Computed values

Q: What does r²SCAN+rVV10 give for Mo2S2SeTe [P3m1] (-1% biaxial strain in the (0001) plane)?
A: The volume is 20.0 Å3/atom.

Task: estimate the r2SCAN result for LiScO2 [I41/amd].
Answer: computed electronic band gap 4.51 eV

Q: What does r²SCAN+U give for a random substitutional alloy of Ti0.875V0.125O2 [P42/mnm] (remark: The cell didn't keep the structure that is given, since the atoms of one kind of site moved 0.10 Å together, so its values are those of a distorted form)?
A: The mixing energy is 4.7 meV atom⁻¹, the interaction parameter Ω is 0.128 eV per shared site, the net spin magnetization is 0.04 μ_B/atom, the crystal density is 4.28 g/cm^3 and the excess volume over the linear Vegard interpolation between end members is 0.0 %.

Q: What does r2SCAN give for the niobium sulfide Nb2S3 [P21/m]?
A: The μ0M is 0.019 T and the spin polarization of the density of states at the Fermi level is 34 %.

Q: What does r2SCAN give for ScMgZn [P63/mmc]?
A: The lightness (L*) is 75, the a* (CIELAB colour) is 2, the b* coordinate in CIELAB colour space is -2 and the C* value in CIELAB color space is 3.

Task: estimate the r2SCAN result for intermetallic Pt9Zn2Ga [P4/mmm].
Answer: mean Bader atomic volume of platinum 16.5 Å3, mean Bader atomic volume of zinc 9.7 Å3 and mean Bader atomic volume of gallium 10.2 Å3

Task: estimate the r²SCAN with HSE06 band edges result for crystalline Nb3ZrC4/alumina, interfacial oxygen 2 nm⁻² (remark: a learned potential made the glass; doubtful).
Answer: hole injection barrier 3.097 eV

Task: estimate the r²SCAN+U result for the zinc nickel fluoride ZnNi2F6 [P42/mnm].
Answer: compression modulus 122 GPa

Q: What does MACE-MPA-0 (machine-learned potential) give for MoNbSi2C4 [P3m1]?
A: The C44 is 59.01 GPa, the Poisson's ratio (Voigt–Reuss–Hill average) is 0.323, the isotropic aggregate VP is 7.205 km/s, the transverse elastic wave velocity in the polycrystal is 3.684 km/s and the Debye characteristic temperature from elastic data is 534.2 K.

Task: estimate the r2SCAN result for GeSi4C5 [I-4m2].
Answer: minimum optical phonon frequency ω_min at the Γ point (imaginary modes negative) 190.7 1/cm, lattice thermal conductivity at 300 K, averaged over x, y and z 205.3 W/(m·K), phonon thermal conductivity perpendicular to the c-axis at 300 K 248.0 W/(m·K) and average κL at 300 K (isotopically pure) 259.5 W/(m·K)

Q: What does r2SCAN give for intermetallic Zr2Fe [C2/m]?
A: The crystal density is 6.87 g/cm^3.

Task: estimate the PET-OMat-S (machine-learned potential) result for intermetallic LaTi2Zn [P4mm].
Answer: volume 21.0 Å3/atom

Q: What does HSE06 + SOC give for electron transport in weberite-type AlZnNa2F7?
A: The S (900 K, doping 1e+18 cm⁻³) is -559 μV/K, the S (900 K, doping 1e+19 cm⁻³) is -362 μV/K and the S (900 K, doping 1e+20 cm⁻³) is -176 μV/K.

Task: estimate the r2SCAN result for YMg2Pt9 [R-3m].
Answer: nearest-neighbour Pt–Pt distance 2.60 Å, nearest-neighbour bond length d(Mg–Pt) 3.04 Å and nearest-neighbour bond length d(Y–Pt) 3.05 Å

Task: estimate the r²SCAN+U result for the titanium vanadium oxide TiV2O7 [P21/c].
Answer: modulus of elasticity in shear 32 GPa and Young's modulus E 76 GPa

Task: estimate the r²SCAN+SOC result for the hafnium aluminum boride Hf3Al2B4 [R32] (-0.8% uniaxial strain along [1-100]).
Answer: N(E) within ~0.2 eV of EF 0.114 states/eV per atom, energy difference ΔE with respect to the unstrained lattice 0.731 meV atom⁻¹ and applied uniaxial stress (σ > 0 for tension) -2.398 GPa